BiKO₂ in C2/c, no. 15 | an optimally tuned hybrid (PBE-based, with a spin-orbit correction) | offset of the lowest direct gap above the band gap, calculated with the optimally tuned hybrid: 0.00 eV
NbAgCs₂S₄ in Fddd, no. 70 | an optimally tuned hybrid (PBE-based, with a spin-orbit correction) | offset of the lowest direct gap above the band gap, calculated with the optimally tuned hybrid: 0.10 eV
MgO in F-43m | an optimally tuned hybrid (PBE-based) | offset of the lowest direct gap above the band gap, calculated with the optimally tuned hybrid: 0.00 eV | optimally tuned short-range exact-exchange fraction: 34.7 % | spread Ω of the Wannier function used in the optimal tuning: 0.91 Å²
potassium cyanide in P1, no. 1 | an optimally tuned hybrid (PBE-based) | offset of the lowest direct gap above the band gap, calculated with the optimally tuned hybrid: 0.08 eV | optimally tuned short-range exact-exchange fraction: 38.3 % | spread Ω of the Wannier function used in the optimal tuning: 4.41 Å²